{"formula": "Cd2SSeTe2Zn2", "sg": "Pm, No. 6", "xc": "Stillinger-Weber (force field)", "volume of the conventional unit cell [Å³]": 218.1, "number of atoms in the cell": 8}
{"formula": "RuTiO4", "sg": "Cmmm", "xc": "r2SCAN", "remark": "doubtful", "volume of the conventional unit cell (Z = 2) [Å³]": 126.9}
{"formula": "N4NbTa3", "sg": "C2, No. 5", "xc": "SevenNet-0 (machine-learned potential)", "volume of the unit cell [Å³]": 176.0, "number of formula units Z": 2, "volume per atom [Å³]": 11.00}
{"formula": "As2NiO6", "sg": "P-31m, No. 162", "xc": "r2SCAN+U+rVV10", "unit cell volume (9 atoms) [Å³]": 86.94}